Rb3CdBr5 (I4/mcm) | r2SCAN+rVV10 | E_above_hull: 28 meV atom⁻¹ | cohesive energy: 2.92 eV per atom | calculated density: 4.05 g cm⁻³
MnVO₄ (Cm) | r2SCAN+U | E_above_hull: 39 meV atom⁻¹ | calculated density: 4.45 g cm⁻³
C12H10AgN5O3 (P-1) | r2SCAN+rVV10 | E_above_hull: 388 meV atom⁻¹ | cohesive energy: 4.91 eV per atom | calculated density: 2.09 g cm⁻³
CrGeMoO₆ (P4₂nm) | r2SCAN+U | E_above_hull: 3 meV atom⁻¹ | calculated density: 5.76 g cm⁻³
C9H5ClCrO3 (P212121) | r2SCAN+rVV10 | E_above_hull: 403 meV atom⁻¹ | cohesive energy: 5.28 eV per atom | calculated density: 1.87 g cm⁻³
Rb₂CdMnF₆ (Fm3̄m) | r2SCAN+U | E_above_hull: 0.0 meV atom⁻¹ | calculated density: 4.64 g cm⁻³
Ce(TeO₃)₂ (P2₁/c) | r2SCAN meta-GGA | E_above_hull: 0.0 meV atom⁻¹ | cohesive energy: 4.79 eV per atom | calculated density: 5.86 g cm⁻³ | ΔHf (incl. SOC): -1.936 eV per atom
CsAuI2Br2 (P21/c) | r2SCAN+rVV10 | E_above_hull: 7 meV atom⁻¹ | cohesive energy: 2.54 eV per atom | calculated density: 5.44 g cm⁻³ | ΔHf (incl. SOC): -0.789 eV per atom
ZnFeSnO₄ (Imma) | r2SCAN+U | E_above_hull: 1 meV atom⁻¹ | calculated density: 6.13 g cm⁻³ | ΔHf (incl. SOC): -1.739 eV per atom
Ag₅Cu₃(PO₄)₄ (C2/c) | r2SCAN+U | E_above_hull: 19 meV atom⁻¹ | calculated density: 5.36 g cm⁻³
ordered In₀.₈₇₅Al₀.₁₂₅P (F4̄3m) | r2SCAN+rVV10 | E_above_hull: 9 meV atom⁻¹ | cohesive energy: 3.56 eV per atom | calculated density: 4.52 g cm⁻³
K₃ZnNi₂F₉ (P3̄m1) | r2SCAN+U | E_above_hull: 2 meV atom⁻¹ | calculated density: 4.00 g cm⁻³